DFT results

[DFT-PBEsol] GeSiO4 [I-4, tetragonal]: net magnetic moment = 0.00 μB/formula unit
[DFT-r2SCAN] CaMnGa4 [Pmma]: net magnetic moment = 0.00 μB/formula unit